Within r2SCAN, Ca₃ZnON₂ (space group P4/mmm) is found to have an electron Frohlich coupling of 2.21, an electron polaron binding of 132 meV, an electron polaron mass of 1.8 m_e, a hole Frohlich coupling of 1.93, a hole polaron binding of 115 meV and a hole polaron mass of 1.4 m_e. Within r2SCAN, the L12 NbRh₃ (100) surface (top layer NbRh, then 2 Rh) is found to have a work function of 4.77 eV.